First-principles data

| crystal | symmetry | theory | hole Fröhlich polaron binding energy [meV] | Fröhlich binding energy for electrons [meV] |
|---|---|---|---|---|
| B1 PbTe | - | r2SCAN | 6 | 7 |
| 3C-SiC | F-43m | r2SCAN | 63 | 37 |
| rocksaline MgMoN2 | - | r2SCAN | 19 | 32 |
| CaMg2As2 | P-3m1 | r2SCAN | 26 | 29 |